First-principles data

intermetallic MgTiNb [#67] | r²SCAN | minimum Ti–Nb interatomic distance 2.77 Å | shortest Mg–Mg bond length 2.90 Å
CsGdO8Te3 [#148] | r²SCAN | minimum Te–O interatomic distance 1.85 Å | minimum Gd–O interatomic distance 2.30 Å | minimum Cs–O interatomic distance 3.10 Å
Rh2VSi [I4/mmm] | r²SCAN | minimum Rh–Si interatomic distance 2.61 Å | minimum Rh–V interatomic distance 2.61 Å
Rb6KO4 [P63mc] | r²SCAN+rVV10 | minimum K–O interatomic distance 2.50 Å | minimum Rb–O interatomic distance 2.70 Å
chromium rhodium plutonium oxide Cr2RhPuO8 [#65] | r²SCAN+U | minimum Cr–O interatomic distance 1.95 Å | minimum Rh–O interatomic distance 1.98 Å | minimum Pu–O interatomic distance 2.06 Å
Ga3O14SbSi2Sr3 [#150] | r²SCAN | minimum Si–O interatomic distance 1.60 Å | minimum Ga–O interatomic distance 1.83 Å | minimum Sb–O interatomic distance 1.98 Å | minimum Sr–O interatomic distance 2.52 Å
MgZn(TeO3)2 [C2/c] | r²SCAN | minimum Te–O interatomic distance 1.86 Å | minimum Zn–O interatomic distance 1.90 Å | minimum Mg–O interatomic distance 2.00 Å
potassium lithium barium chloride KLiBaCl4 [#11] | r²SCAN+rVV10 | minimum Li–Cl interatomic distance 2.29 Å | minimum Ba–Cl interatomic distance 3.06 Å | minimum K–Cl interatomic distance 3.13 Å
lithium silver copper chloride LiAg2CuCl6 [#1] | r²SCAN | minimum Cu–Cl interatomic distance 2.26 Å | minimum Li–Cl interatomic distance 2.43 Å | minimum Ag–Cl interatomic distance 2.46 Å
intermetallic Mg5Ga6 [#193] | r²SCAN | shortest Ga–Ga bond length 2.62 Å | minimum Mg–Ga interatomic distance 2.78 Å
cesium silver iron chloride double perovskite | r²SCAN+U+rVV10 | minimum Fe–Cl interatomic distance 2.41 Å | minimum Ag–Cl interatomic distance 2.69 Å | minimum Cs–Cl interatomic distance 3.61 Å
intermetallic Mg4Pd5Bi [#123] | r²SCAN | minimum Mg–Pd interatomic distance 2.71 Å | minimum Pd–Bi interatomic distance 3.04 Å
barium magnesium silver germanide Ba2MgAg4Ge3 [#115] | r²SCAN | minimum Ag–Ge interatomic distance 2.66 Å | minimum Mg–Ag interatomic distance 2.74 Å | minimum Ba–Ge interatomic distance 3.49 Å
MgPdPt4Sb [P4/mmm] | r²SCAN | minimum Pt–Sb interatomic distance 2.68 Å | minimum Mg–Pt interatomic distance 2.79 Å | minimum Pd–Pt interatomic distance 2.79 Å
intermetallic CrMnRh6 [#187] | r²SCAN | minimum Cr–Rh interatomic distance 2.65 Å | minimum Mn–Rh interatomic distance 2.66 Å
C15H12N4 [#2] | r²SCAN+rVV10 | minimum C–H interatomic distance 1.09 Å | minimum C–N interatomic distance 1.16 Å | shortest C–C bond length 1.39 Å